r2SCAN predicts that Au₅Ba₆Ge [#65] has a width of the photon-energy range with hyperbolic dispersion of 0.00 eV and a mean imaginary part of the interband dielectric function from 800 to 2500 nm of 27.
SevenNet-0 (machine-learned potential) predicts that InHg₂CuSe₄ [#82] (+1% biaxial strain in the (001) plane, other dimensions held) (remark: without LO-TO splitting) has a maximum zone-center phonon frequency (no LO-TO splitting) of 183 cm⁻¹.
r2SCAN+rVV10 gives RhSrSb [#14] an avg. Bader vol. (Sr) of 20.1 Å3, an avg. Bader vol. (Rh) of 25.9 Å3 and an avg. Bader vol. (Sb) of 30.9 Å3.
r2SCAN gives ZnAuAg [#8] a formation energy from the elements of -0.12 eV atom⁻¹.
r2SCAN+SOC predicts that TlAsF₆ [#148] has a formation energy from the elements of -2.31 eV atom⁻¹.
r2SCAN gives Pr4Si2O7Se3 [I41/amd] a conduction-band density-of-states effective mass of 3.8 m₀, a 300 K effective density of conduction-band states NC of 1.9e+20 cm⁻³, an energy separation between the two lowest conduction bands of 0.00 eV, a hole effective mass of 1.2 m₀, a density-of-states mass md* for holes of 1.1 m₀ and a valence band effective density of states Nv at 300 K of 2.8e+19 cm⁻³.
B1WC predicts that Ba₂CN₂H₂ [#164] has a calculated direct band gap of 4.298 eV, an isotropic shear modulus μ (Hill approximation) of 11.61 GPa, an E_Hill of 31.91 GPa, an elastic stiffness constant C11 of 66.72 GPa, an elastic stiffness constant C12 of 27.95 GPa and an elastic stiffness constant C13 of 30.03 GPa.
BEEF-vdW predicts that ZrB [Cmcm] has a D(E) averaged from about 0.4 eV below to about 0.4 eV above EF of 0.662 states/eV per atom.
r2SCAN predicts that Rh₅FeMn₄ [#123] has a g(EF) of 0.63 per eV per atom.
r2SCAN predicts that PtSr₃NaO₆ [#167] has a platinum site moment of 0.32 μ_B and an oxygen site moment of 0.09 μ_B.
r2SCAN + spin-orbit coupling predicts that p-type transport in WBa₃O₆ [#225] has a maximum PF/τ at 300 K of 53 ×10¹⁰ W/(m K² s), a maximum PF/τ at 600 K of 68 ×10¹⁰ W/(m K² s) and a maximum PF/τ at 900 K of 72 ×10¹⁰ W/(m K² s).
AM05 gives Ni7Pb [P-6m2] a D(E) averaged from about 0.2 eV below to about 0.2 eV above EF of 1.609 states/eV per atom, a spin polarization P close to the Fermi level of -62.43 % and a highest spin magnetic moment among all atomic sites of 0.621 μ_B.